disodium peroxide (space group Immm) was studied in r2SCAN+D3(BJ), where its unit cell volume (8 atoms) equals 102.2 Å³. MoTcO<sub>5</sub> (space group P-62m) was studied in r2SCAN+U, where its cell volume (21 atoms) equals 314.8 Å³. ferrous sulfide (space group P4/nmm) was studied in rev-vdW-DF2, where its unit-cell volume equals 63.36 Å³ and its number of formula units Z equals 2. Within DFT-LDA, TaNb5N6 (space group P-6) is found to have a cell volume (Z = 1) of 135.2 Å³. Within r²SCAN, Ag<sub>8</sub>In (space group I4/mmm) is found to have a unit cell volume of 319.5 Å³ and a number of formula units Z of 2. MnPd<sub>11</sub> (space group Immm) was studied in GGA-PBEsol (remark: not the ground state), where its unit cell volume equals 347.2 Å³ and its number of atoms in the cell equals 24. CoPd2 (space group Cmcm) was studied in GGA-PBEsol, where its cell volume V equals 160.7 Å³ and its number of atoms in the cell equals 12. Within r²SCAN, ordered HfAs<sub>0.5</sub>P<sub>0.5</sub> (space group P6<sub>3</sub>/mmc) is found to have a unit cell volume (8 atoms) of 149.7 Å³. HfZr<sub>2</sub>NbTe<sub>8</sub> (space group C2/m) was studied in r2SCAN+rVV10, where its unit cell volume (24 atoms) equals 716.0 Å³ and its volume per atom equals 29.83 Å³. Within r2SCAN+SOC, ruthenium monoaluminide (space group I4<sub>1</sub>/amd) is found to have a unit cell volume of 110.0 Å³ and a number of atoms in the cell of 8. Within MACE-MPA-0 (machine-learned potential), LiBiZrTiO6 (space group Cm) is found to have a unit cell volume of 308.9 Å³ and a number of atoms in the cell of 20. TaWS<sub>4</sub> (space group Pmma) was studied in rVV10, where its volume of the conventional unit cell equals 231.9 Å³ and its number of atoms in the cell equals 12. CoPt<sub>2</sub>PdSi<sub>4</sub> (space group Pm) was studied in GGA-PBEsol, where its conventional cell volume equals 111.1 Å³ and its number of atoms in the cell equals 8. wolfram (space group P6/mmm) was studied in mBEEF, where its cell volume V equals 47.38 Å³ and its number of atoms in the cell equals 3. HfZr<sub>3</sub>N<sub>4</sub> (space group Cmmm) was studied in MACE-MPA-0 (machine-learned potential), where its unit-cell volume equals 193.5 Å³ and its number of formula units Z equals 2. rock salt magnesium selenide (space group Fm-3m) was studied in DFT-LDA, where its unit-cell volume (Z = 4) equals 156.8 Å³. Within r²SCAN, CaGaN (space group P4/nmm) is found to have a unit cell volume (Z = 2) of 95.22 Å³. Within GGA-PBEsol, Ca<sub>3</sub>Hg<sub>4</sub>Po (space group R-3m) is found to have a cell volume (hexagonal axes) of 1307 Å³, a number of formula units Z of 6 and a volume per atom of 27.23 Å³. Within HSE06+D3, BiSbS<sub>3</sub> (space group Pnma) is found to have a cell volume V (20 atoms) of 465.8 Å³. Fe<sub>2</sub>CuZn (space group Cmm2) was studied in r²SCAN, where its unit cell volume equals 97.44 Å³ and its number of formula units Z equals 2. SrBi<sub>2</sub>O<sub>4</sub> (space group C2/c) was studied in r2SCAN+U, where its conventional cell volume (Z = 16) equals 2162 Å³. TiGeO4 (space group P-4m2) was studied in DFT-LDA, where its unit cell volume equals 56.67 Å³, its number of atoms in the cell equals 6 and its volume per atom equals 9.445 Å³. Within r²SCAN, Lu2B3 (space group Cmcm) is found to have a cell volume V of 257.4 Å³ and a number of formula units Z of 4. Within r²SCAN, Ti2PSe2 (space group R-3m) is found to have a unit cell volume (hexagonal axes, Z = 6) of 597.0 Å³.